{"compound": "YCuS2 (yttrium copper sulfide)", "space_group": "Pnma, #62", "method": "r²SCAN", "specific heat at constant volume at 298 K [kJ/(kg K)]": 0.426}
{"compound": "La3Au8Sn3 intermetallic", "space_group": "C2/m, #12", "method": "r²SCAN", "mean Bader charge on lanthanum atoms [e]": 1.68, "mean Bader charge on gold atoms [e]": -0.76, "mean Bader charge on tin atoms [e]": 0.35}
{"compound": "BaGaSn", "space_group": "P3m1", "method": "r²SCAN", "Sn 5s electron count per atom (filled states)": 1.4, "Sn 5s-band center vs. EF (occupied states) [eV]": -7.59, "Sn 5p electron count per atom (filled states)": 3.2, "Sn 5p-band center vs. EF (occupied states) [eV]": -2.45}
{"compound": "Sc2Se2S", "space_group": "C2/m, #12", "system": "neutral Se vacancy defect, Se-rich conditions", "method": "r²SCAN", "unrelaxed defect formation energy [eV]": 4.13, "variation of the total magnetic moment [μB]": 0.0}
{"compound": "La3SnS2 (lanthanum tin sulfide)", "space_group": "Immm, #71", "method": "r2SCAN+rVV10", "real part of the relative permittivity at 633 nm": 4.2, "imaginary part of the dielectric constant at a wavelength of 633 nm": 8.9}
{"compound": "CaCoF6 (calcium cobalt fluoride)", "space_group": "P-1, #2", "method": "r2SCAN+U", "B0 [GPa]": 23}
{"compound": "K3BiBr6 (potassium bismuth bromide)", "space_group": "P21/c, #14", "method": "r2SCAN+rVV10", "energy above the convex hull [meV per atom]": 17, "E_coh [eV/atom]": 2.96, "mass density [g/cm^3]": 3.80, "spin-orbit-corrected formation energy per atom [eV/atom]": -1.497}
{"compound": "Ti6PdZn", "space_group": "Pm-3", "method": "r²SCAN", "(Vxx − Vyy)/Vzz at the Zn site": 0.00, "Zn NQCC (absolute value) [MHz]": 0.172, "highest ν_NQR(Zn) [MHz]": 0.052}
{"compound": "Cs2PuB2O7", "space_group": "C2/c", "method": "r2SCAN+U", "net magnetization [Bohr magnetons per atom]": 0.17}
{"compound": "La4IrGa12 intermetallic", "space_group": "Im-3m, #229", "method": "r²SCAN", "electronic DOS at the Fermi energy [per eV per atom]": 0.36}
{"compound": "CaYAu2 intermetallic", "space_group": "Amm2, #38", "method": "r²SCAN", "ΔHf [eV/atom]": -0.88}
{"compound": "Sc2AuAs", "space_group": "Cmcm", "method": "r²SCAN", "electric field gradient (EFG) Vzz at arsenic nuclei [×10²¹ V/m²]": -1.98, "(Vxx − Vyy)/Vzz at the As site": 0.18, "As NQCC (absolute value) [MHz]": 14.9, "highest ν_NQR(As) [MHz]": 7.47}